r2SCAN+rVV10 predicts that amorphous As11Sb10Se79 (remark: a learned potential made the glass) has a harmonic heat capacity at 100 K of 0.220 J/(g K), a harmonic heat capacity at 150 K of 0.257 J/(g K), a harmonic heat capacity at 200 K of 0.274 J/(g K), a harmonic heat capacity at 250 K of 0.283 J/(g K), a harmonic heat capacity at 300 K of 0.288 J/(g K) and a harmonic heat capacity at 400 K of 0.294 J/(g K).

r2SCAN+rVV10 gives amorphous Sb40Te24S36 (remark: a learned potential made the glass) a harmonic heat capacity at 500 K of 0.269 J/(g K) and a harmonic heat capacity at 600 K of 0.271 J/(g K).